cubic Sc4C3 (I-43d)
functional: r²SCAN, quasi-harmonic to first order, at constant pressure, with the electrons' part, if any
heat capacity at constant pressure at 300 K by r2SCAN: 139.3 J/(mol K)

orthorhombic BaEuGa4O8 (Imm2)
functional: r2SCAN
energy above hull: 12 meV/atom
cohesive energy: 5.19 eV/atom
states at Fermi level: 0.28 per eV per atom
unenhanced Sommerfeld coefficient: 9.2 mJ/(mol K²)
density: 5.67 g/cm³

trigonal Mn2PS6 (P-31m)
functional: r²SCAN+rVV10
vibrational entropy (50 K): 9.9 J/(mol K)
vibrational entropy (100 K): 42.3 J/(mol K)
vibrational entropy (200 K): 127.8 J/(mol K)
vibrational entropy (298 K): 199.8 J/(mol K)
vibrational entropy (600 K): 344.7 J/(mol K)
vibrational entropy (1000 K): 456.3 J/(mol K)

hexagonal HfZnGa (P-6m2)
functional: r2SCAN
energy above hull: 22 meV/atom
cohesive energy: 3.99 eV/atom
states at Fermi level: 0.33 per eV per atom
unenhanced Sommerfeld coefficient: 2.31 mJ/(mol K²)
density: 10.48 g/cm³
formation energy with spin-orbit coupling: -0.435 eV/atom

Heusler Fe2MnSi
functional: r2SCAN
energy above hull: 84 meV/atom
cohesive energy: 4.49 eV/atom
states at Fermi level: 0.58 per eV per atom
unenhanced Sommerfeld coefficient: 5.48 mJ/(mol K²)
density: 7.49 g/cm³

orthorhombic VMnP2 (Pmc21)
functional: r2SCAN
energy above hull: 20 meV/atom
cohesive energy: 4.39 eV/atom
states at Fermi level: 0.49 per eV per atom
unenhanced Sommerfeld coefficient: 4.64 mJ/(mol K²)
density: 5.03 g/cm³

monoclinic Ti2Nb2C3 (001) (C2/m), 5.3 Å thick film
functional: PBEsol+DMFT
electronic heat capacity coefficient γ: 15.876 mJ/(mol K²)

MoWB (P4/mbm), 1 + 1 superlattice
functional: PBEsol+DMFT
electronic heat capacity coefficient γ: 5.070 mJ/(mol K²)